CsCl-type AgZn
functional: r²SCAN
cell volume (2 atoms): 31.09 Å³

As2Se2S (Cm)
functional: HSE06+D3
cell volume: 233.2 Å³
number of atoms in the cell: 10

CeMnCl6 (C2/m)
functional: r2SCAN+U+rVV10
cell volume: 425.3 Å³
number of atoms in the cell: 16

δ′-dititanium nitride (#141)
functional: GGA-PBE
cell volume (Z = 4): 152.5 Å³

monoclinic MgAl4GeN6 (#8)
functional: PET-OMAD-S (machine-learned potential)
cell volume (Z = 2): 261.8 Å³
volume per atom: 10.91 Å³

tetragonal Tl3BiTe2 (#139)
functional: r2SCAN+rVV10
cell volume: 381.4 Å³
number of atoms in the cell: 12

SrSbO2Cl (Cmmm)
functional: r2SCAN+rVV10
cell volume: 385.8 Å³
number of formula units Z: 4
volume per atom: 19.29 Å³

cubic indium (#225)
functional: DFT-LDA
cell volume: 97.71 Å³
number of atoms in the cell: 4
volume per atom: 24.43 Å³